Computed values

Compound, Space group, Functional, Result
Ni4InBi, F-43m, DFT-PBEsol, volume of the unit cell 342.2 Å³; number of atoms in the cell 24
Ti3RePt2, P4/mmm, DFT-PBEsol, volume of the unit cell 90.65 Å³; number of formula units Z 1
HfTiZr2Se2Te6, P1, r2SCAN+D3(BJ), volume of the unit cell (12 atoms) 344.8 Å³
Na3In2F5, I4/mmm, SevenNet-l3i5 (machine-learned potential), volume of the unit cell (20 atoms) 358.8 Å³
Ca3N2 (tricalcium dinitride), P-1, DFT-r2SCAN, volume of the unit cell 740.0 Å³; number of atoms in the cell 40
BaWS4, I4_1/a, DFT-r2SCAN, volume of the unit cell 692.6 Å³; number of formula units Z 4
rock-salt CaO, Fm-3m, DFT-r2SCAN, volume of the unit cell 110.0 Å³; number of atoms in the cell 8
rock-salt titanium monocarbide, -, rSCAN, volume of the unit cell (Z = 4) 80.77 Å³
Sn7Si5, Cm, DFT-PBEsol, volume of the unit cell (24 atoms) 731.3 Å³
Mo2Ru5, R-3m, PET-OMAD-S (machine-learned potential), volume of the unit cell (hexagonal axes) 292.6 Å³; number of formula units Z 3; volume per atom 13.93 Å³
Co4AuAl5, P4/mmm, DFT-r2SCAN, volume of the unit cell 123.4 Å³; number of atoms in the cell 10
K3Y2ScS6, C2, DFT-r2SCAN, volume of the unit cell 2993 Å³; number of atoms in the cell 120
Mn4Pd8MgGaBi2, C2/m, HISS, volume of the unit cell (Z = 2) 535.3 Å³; volume per atom 16.73 Å³
ordered Rb0.5K1.5S, P-4m2, r2SCAN+rVV10, volume of the unit cell (6 atoms) 206.9 Å³
ordered Ga0.75Al0.25Sb0.125As0.875, P3m1, GFN1-xTB (tight binding), volume of the unit cell 384.1 Å³; number of atoms in the cell 16
Ti5TaC5, Cm, DFT-r2SCAN, volume of the unit cell 248.2 Å³; number of atoms in the cell 22; volume per atom 11.28 Å³